According to r²SCAN, In7Sn4Bi [C2/m] has a states at Fermi level with spin-orbit coupling of 0.46 per eV per atom.
According to r²SCAN, intermetallic Pt₇Cu [Fm-3m] has a states at Fermi level with spin-orbit coupling of 1.24 per eV per atom and a cohesive energy with spin-orbit coupling of 5.07 eV/atom.
At the r²SCAN level, intermetallic Ta₂VCr₃ [R-3m] shows a states at Fermi level with spin-orbit coupling of 0.57 per eV per atom and a cohesive energy with spin-orbit coupling of 5.06 eV/atom.
According to r2SCAN+rVV10, Cs₂BaTlSb₂ (cesium barium thallium antimonide) [Pmc2₁] has a states at Fermi level with spin-orbit coupling of 0.23 per eV per atom.